Simulation summary

| Crystal | Space group | Method | Result |
|---|---|---|---|
| Sc3Rh4Si4 | Immm | r2SCAN | shortest Rh–Si distance 2.37 angstrom; shortest Sc–Si distance 2.78 angstrom |
| rhombohedral CoCs3F9Zn2 | R-3m, No. 166 | r2SCAN+U | shortest Zn–F distance 2.04 angstrom; shortest Co–F distance 2.05 angstrom; shortest Cs–F distance 3.09 angstrom |
| trigonal Br6CsLiZr | P-31c, No. 163 | r2SCAN+rVV10 | shortest Zr–Br distance 2.63 angstrom; shortest Li–Br distance 2.71 angstrom; shortest Cs–Br distance 3.56 angstrom |
| orthorhombic AgCeRbS3 | Cmcm, No. 63 | r2SCAN+rVV10 | shortest Ag–S distance 2.48 angstrom; shortest Ce–S distance 2.76 angstrom; shortest Rb–S distance 3.31 angstrom |